First-principles data

1. Mo3Cr [Fm-3m]: r²SCAN, from the Fermi surface mean plasma frequency 5.43 eV
2. LiBaLaBr6 [P-31c]: r²SCAN+rVV10 energy above hull 90 meV/atom, cohesive energy 4.06 eV/atom, density 3.99 g/cm³
3. CsBe4As3 [P4/mmm], +3% uniaxial strain along [001], other dimensions held: r2SCAN electron effective mass 0.38 electron masses
4. ZnSi7AsP [R3m]: HSE06 calculated band gap 0.00 eV
5. manganese metasilicate (MnSiO3) [Pbcn], at 600 K: r²SCAN+U frequency below which heat is carried in 100 nm grains (50%) 172 cm-1, frequency below which heat is carried in 100 nm grains (90%) 686 cm-1
6. ScMn4Al8 [I4/mmm], (110) surface, ending in half a plane of Mn over 2 Al: r2SCAN outer atoms move out from slab middle (Mn) 0.14 Å
7. CuNbF6 [Fm-3m], p-type transport: HSE06+SOC Seebeck coefficient at 600 K (doping 1e+18 per cm³) 874 μV/K, Seebeck coefficient at 600 K (doping 1e+19 per cm³) 676 μV/K, Seebeck coefficient at 600 K (doping 1e+20 per cm³) 477 μV/K, Seebeck coefficient at 600 K (doping 1e+21 per cm³) 277 μV/K
8. Ti2AlSi3 [Amm2]: r2SCAN interband ε2 (0.5 eV) 47, interband ε2 (0.75 eV) 32, interband ε2 (1 eV) 23, interband ε2 (1.25 eV) 24, interband ε2 (1.5 eV) 21, interband ε2 (2 eV) 22
9. BeS0.631Se0.369 [F-43m], random alloy: r2SCAN mixing energy 12.6 meV/atom, interaction parameter 0.108 eV per shared site, density 3.15 g/cm³, volume above Vegard's law 0.0 %
10. Pu2MnSi2 [C2/m]: r2SCAN magnetisation 0.86 T, spin polarisation at Fermi level 59 %
11. FeVO4·H2O [P-1]: r²SCAN+U mean on site force constant (Fe) 235 N/m, mean on site force constant (V) 769 N/m, mean on site force constant (O) 309 N/m, mean on site force constant (H) 265 N/m
12. LaVNiP2 [I-4m2]: r²SCAN+SOC orbital moments (spins along c, V) -0.016 μB, orbital moments (spins along c, Ni) 0.007 μB, orbital moments (spins along a, V) -0.015 μB, orbital moments (spins along a, Ni) -0.004 μB